SevenNet-l3i5 (machine-learned potential) predicts that Nb2CoIrNi8 (space group No. 115) has a unit cell volume (12 atoms) of 146.9 Å³ and a volume per atom of 12.24 Å³.

HSE06 hybrid DFT gives Pb3SnS4 (space group C2/c) a unit cell volume of 834.1 Å³ and a number of atoms in the cell of 32.

r2SCAN+SOC predicts that Rb2AuCl (space group Cmcm) has a unit cell volume (Z = 4) of 585.6 Å³.

r2SCAN meta-GGA predicts that SrLaCu2As2 (space group No. 164) has a unit cell volume of 131.4 Å³ and a number of formula units Z of 1.